| crystal | symmetry | method | conventional cell volume [Å³] | number of atoms in the cell |
|---|---|---|---|---|
| NaScCdF$_6$ | No. 143 | DFT-LDA | 94.00 | 9 |